Computed values

With r²SCAN, we obtain for 211 MAX phase vanadium aluminium carbide (-1% axial strain in the [112̄0] direction) a lowest optical phonon frequency at Γ (imaginary shown as negative) of 111.7 cm-1.
With r²SCAN, we obtain for La₂Rh₄PtSn₃ (space group P4̄m2, No. 115) a crystal density of 9.74 g/cm3.
Calculations on PbMgIn₂I₆ (space group R3, No. 146) with r²SCAN+rVV10 yield a distance to the convex hull of 79 meV atom⁻¹, a cohesive energy Ec of 2.61 eV atom⁻¹, a crystal density of 4.97 g/cm3 and a formation energy with SOC of -0.678 eV atom⁻¹.
With r²SCAN+rVV10, we obtain for amorphous germanium-silicon-sulfur (14 at.% Ge, 36 at.% Si and 50 at.% S) (remark: a learned potential made the glass) a volumetric mass density of 2.39 g/cm3.
With r²SCAN, we obtain for Ba₂YTiO₆ (space group Fm3̄m, No. 225) a shear modulus μ of 71.7 GPa, a Young's modulus of 183 GPa, a transverse contraction ratio of 0.28, a crystal density of 5.71 g/cm3, an inverse volume compressibility of 139 GPa and a universal anisotropy of 0.27.
Calculations on Au2NbAl (space group P4/mmm) with r²SCAN yield an absorption cross section per particle volume (C_abs/V) for a small sphere immersed in water, 400 to 700 nm of 12 μm²/μm³ and an absorption cross section per particle volume (C_abs/V) for a small sphere immersed in water, 700 to 1350 nm of 7.3 μm²/μm³.
With PBEsol+DMFT at 600 K with a fixed double counting, we obtain for ZrTi₄Be₅ (space group P4/mmm, No. 123) a relative DMFT spectral weight of the magnetic ions at the poorer gap edge (taken as 0 for no gap or a gap set by a wide band) of 0.00 %.
With r²SCAN, we obtain for Y₄SiSe₂S (space group P2/m, No. 10) a DOS(EF) of 0.33 per eV per atom.